Computed values

tetragonal CaAuSi in P4/nmm was studied in SCAN, where its volume of the conventional unit cell equals 128.8 Å³ and its number of formula units Z equals 2.

tetragonal SrRu2Ge2 in I4/mmm was studied in GGA-PBEsol (remark: doubtful: it relaxed to a cell whose proportions differ from the given one's by over 8%), where its volume of the conventional unit cell equals 187.4 Å³ and its number of atoms in the cell equals 10.

Within PET-MAD-S 1.6 (machine-learned potential), orthorhombic ordered In0.5Ga0.5P0.25As0.75 in Cmm2 is found to have a volume of the conventional unit cell (16 atoms) of 398.1 Å³.

Within PET-OMAD-S (machine-learned potential), L21 ZrPd2Al is found to have a volume of the conventional unit cell of 260.0 Å³ and a number of atoms in the cell of 16.

orthorhombic LaPd5 in Cmmm was studied in GGA-PBEsol, where its volume of the conventional unit cell equals 214.9 Å³, its number of formula units Z equals 2 and its volume per atom equals 17.91 Å³.

SrCa2AlO in P4/mmm was studied in r²SCAN, where its volume of the conventional unit cell (Z = 1) equals 121.0 Å³.

YCdF5 in C2/c was studied in r²SCAN, where its volume of the conventional unit cell (28 atoms) equals 348.6 Å³.

monoclinic In4Hf3PbTe4 in Pm was studied in rVV10, where its volume of the conventional unit cell (Z = 1) equals 360.2 Å³.

Within r²SCAN, Cs2SeF4Cl2 in I4/m is found to have a volume of the conventional unit cell (Z = 2) of 521.9 Å³.

HfSnSi2O8 in I-4m2 was studied in GGA-PBEsol, where its volume of the conventional unit cell (Z = 2) equals 256.7 Å³ and its volume per atom equals 10.70 Å³.

tetragonal ordered Hf0.5Zr1.5Ag in P4mm was studied in r²SCAN+D3(BJ)-ATM, where its volume of the conventional unit cell (6 atoms) equals 125.2 Å³.

rhombohedral Cd2Zn3S3Se2 in R3m was studied in SevenNet-l3i5 (machine-learned potential), where its volume of the conventional unit cell (hexagonal axes) equals 718.7 Å³, its number of formula units Z equals 3 and its volume per atom equals 23.96 Å³.

tetragonal AlPO4 (aluminum phosphate) in I-4 was studied in PET-OMAD-S (machine-learned potential), where its volume of the conventional unit cell (12 atoms) equals 189.4 Å³ and its volume per atom equals 15.79 Å³.

Within r²SCAN+U+rVV10, monoclinic LiMnRuBr6 in C2 is found to have a volume of the conventional unit cell of 467.3 Å³, a number of formula units Z of 2 and a volume per atom of 25.96 Å³.

Within PET-OMat-S (machine-learned potential), Ag3NbS2Te2 in C2 is found to have a volume of the conventional unit cell of 447.8 Å³ and a number of atoms in the cell of 16.

Within HSE, tetragonal SrNb2Pt2 in I4/mmm is found to have a volume of the conventional unit cell of 215.0 Å³ and a number of atoms in the cell of 10.